DFT results

Q: What does r2SCAN with spin–orbit coupling give for SnSb2Te4 (R-3m) (remark: The undoped crystal's own electrons and holes change the coefficient by 10 μV/K or more up to 10¹⁸ per cm³ at 300 K, up to 10¹⁹ at 600 K and up to 10²⁰ at 900 K, and the second set's often at heavier doping and lower temperature too. Those values hang on the gap, and on giving electrons and holes the same relaxation time. r2SCAN usually makes a gap too narrow. HSE06 gives these bands a gap of 0.12 eV)?
A: The Seebeck coefficient Sa of the undoped material at 600 K is 68 μV K⁻¹, the Sc (undoped, 600 K) is 322 μV K⁻¹ and the Sc (undoped, 900 K) is 230 μV K⁻¹.

Task: estimate the r²SCAN result for YScSe3 (Cmcm).
Answer: electric field gradient Vzz at Y 4.25 ×10²¹ V/m², Y quadrupolar asymmetry parameter ηQ 0.97, electric field gradient Vzz at Sc -1.43 ×10²¹ V/m², Sc quadrupolar asymmetry parameter ηQ 0.11, Sc quadrupolar coupling magnitude 7.58 MHz and max. NQR freq. (Sc) 1.62 MHz

Task: estimate the r²SCAN result for SrAgIO6 (P312).
Answer: electron mass m* in the basal (ab) plane 3.5 m₀

Q: What does r2SCAN+U give for K2CuPdF6 (I4/mmm)?
A: The E_above_hull is 12 meV/atom and the ρ is 4.19 g/cc.

Q: What does r2SCAN+rVV10 with HSE06 band edges give for the PtIn2(110) (Fm-3m)/Rb2PtC2(11-20) (P-3m1) contact (remark: this method failed a lab check: a barrier's change between two metals on one substrate)?
A: The ΦBn is 0.84 eV and the ΦBp is 0.65 eV.

Task: estimate the r2SCAN+U result for CaMnP4O12 (C2/c) (at T = 300 K).
Answer: grain-interior phonon thermal conductivity parallel to a at 100 nm grain size 0.94 W/(m K)

Q: What does HSE give for a neutral scandium-on-ruthenium antisite (site 2 of 3) in Sc6Ru5Fe (Immm) (24-atom cell, chemical potentials of the pure elements) (remark: doubtful: it includes the strain energy of another functional's geometry)?
A: The E_f is 2.52 eV.

Q: What does r²SCAN give for Ba3Au3Zn2 (Cmcm)?
A: The shear modulus G is 11.2 GPa, the Young's modulus is 30.0 GPa, the Poisson ratio is 0.34, the ρ is 7.95 g/cc, the incompressibility K is 30.8 GPa and the elastic anisotropy index Aᵁ is 0.28.